DFT results

We ran r2SCAN on Al<sub>3</sub>PdIr<sub>2</sub> (P4/mmm, tetragonal) and found that its nearest-neighbour bond length d(Ir–Al) is 2.59 Å and its nearest-neighbour bond length d(Pd–Al) is 2.66 Å. When InCuY<sub>2</sub>S<sub>4</sub> (Cmcm, orthorhombic) is calculated with r2SCAN, the mean atoms-in-molecules (AIM) charge on Y is 2.01 e, the mean atoms-in-molecules (AIM) charge on Cu is 0.45 e, the mean atoms-in-molecules (AIM) charge on In is 0.73 e and the mean atoms-in-molecules (AIM) charge on S is -1.30 e. We ran r2SCAN+U on PdFeTeO<sub>6</sub> (C2, monoclinic) and found that its computed minimum direct band gap is 0.92 eV and its computed SOC-corrected band gap is 0.89 eV. When C<sub>12</sub>H<sub>8</sub>MnN<sub>2</sub>O<sub>4</sub> (C2/c, monoclinic) is calculated with r2SCAN+rVV10, the magnetic moment per atom is 0.00 μB per atom. When silica (P6<sub>2</sub>22, hexagonal) is calculated with r2SCAN, the mean Bader basin volume V<sub>Bader</sub> of Si is 2.7 Å^3 and the mean Bader basin volume V<sub>Bader</sub> of O is 19.1 Å^3. We ran r2SCAN on GaZn<sub>2</sub>Pd<sub>4</sub>Ge (P4/mmm, tetragonal) and found that its shear modulus is 31.6 GPa, its Young's modulus E is 88.8 GPa, its ν is 0.41, its mass per unit volume is 10.1 g/cm3, its K is 156 GPa and its Ranganathan–Ostoja-Starzewski anisotropy index is 3.8. When Y8PdGa2 (C2/m) is calculated with r2SCAN, the elastic modulus c<sub>44</sub> is 41.9 GPa, the elastic modulus c<sub>55</sub> is 16.2 GPa, the elastic modulus c<sub>66</sub> is 37.9 GPa, the elastic modulus c<sub>15</sub> is 5.7 GPa, the elastic modulus c<sub>25</sub> is -3.1 GPa and the elastic modulus c<sub>35</sub> is -7.9 GPa. We ran r2SCAN on Pd3Ag2Sb2 (R-3m) and found that its plasma frequency is 5.32 eV, its rms band velocity at the Fermi level is 9.88 ×10⁵ m/s, its figure of merit ρ<sub>0λ</sub> is 17.7 ×10⁻¹⁶ Ω m², its ħω_p,min is 2.44 eV, its maximum Drude plasma frequency is 6.28 eV and its resistivity–mean free path product along the best axis is 12.8 ×10⁻¹⁶ Ω m².